First-principles data

At the r²SCAN level, monoclinic Na2O3Ti [C2/c] shows an E_hull of 0.0 meV/atom, an E_coh of 5.22 eV/atom and a mass density of 2.96 g/cm^3. As measured, Na2O3Ti (phase not stated) has a density of 3.19 g/cm³.
According to r2SCAN+U, trigonal Br6GaTlU [P-31c] has a fully spin-polarised energy range at the top of the valence band of 0.36 eV and an opposite-spin conduction band edge above the CBM of 1.00 eV.
At the r²SCAN level, tetragonal Ba2O6RuSr [I4/m] (T = 300 K) shows a median phonon MFP for thermal transport of 1.3 nm, a thermal-conductivity-weighted median phonon group velocity of 1.9 km s⁻¹ and a τ_median of heat-conducting phonons of 0.80 ps.
According to r²SCAN, hexagonal Ni12P7Sr2 [P-6] has an average Sr Bader charge of 1.30 e, an average Ni Bader charge of 0.14 e and an average P Bader charge of -0.60 e.
According to the learned potential PET-MAD, at its own relaxed structure and not DFT's, monoclinic B5Pd4 [P2/m] has an equilibrium volume predicted by a machine-learned interatomic potential of 11.05 Å³ per atom, a formation energy ΔE_f with structures relaxed and evaluated by a machine-learned interatomic potential of -0.032 eV/atom and a MLIP energy above competing phases (MLIP-relaxed structures) of 153 meV/atom.
According to r2SCAN+SOC, hole carriers in monoclinic CaGe2MgO6 [C2/c] has a Seebeck coefficient (1e+18 cm⁻³ doping, 600 K) of 763 μV/K, a Seebeck coefficient (1e+19 cm⁻³ doping, 600 K) of 565 μV/K, a Seebeck coefficient (1e+20 cm⁻³ doping, 600 K) of 367 μV/K and a Seebeck coefficient (1e+21 cm⁻³ doping, 600 K) of 176 μV/K.
According to HSE06, Hf2Pt2AlSb [I-42d] has a calculated minimum direct band gap of 1.35 eV, a calculated E_g (with SOC) of 1.24 eV and a calculated spin-orbit-corrected direct band-gap energy of 1.24 eV.
According to r2SCAN+rVV10 shifted to the HSE06 gap, trigonal AlS3Si [P-31m] has a direct-transition absorption onset at α = 1 × 10⁴ cm⁻¹ of 3.56 eV, a calculated absorption edge offset above E_g of 0.46 eV, a direct-transition absorption onset at α = 10 × 10⁴ cm⁻¹ of 3.89 eV, a linear absorption coefficient (direct transitions, 589 nm) of 0.00 per μm and a theoretical maximum power conversion efficiency of a 0.5 μm thick solar cell from direct absorption of 1.3 %.
According to r²SCAN, hexagonal AlGe2In3La3 [P-62m] has a D(E_F) of 0.38 per eV per atom.
At the HSE06 level, orthorhombic AlBa4NbO8 [Cmmm] shows a ΔH_f of -2.94 eV/atom.
According to r2SCAN+U, Pt2CrTiO6 [Pm] has a mass density of 8.99 g/cm^3, an energy above the convex hull of competing phases of 42 meV/atom and a Fermi-level density of states of 0.10 per eV per atom.
According to HSE06, a Si-on-Ga substitution in orthorhombic GaInO4Zn [Cmcm] has a charge-state transition level (0/+) referenced to the VBM of 2.72 eV and a charge-state transition level (0/+) under the CBM of 0.02 eV.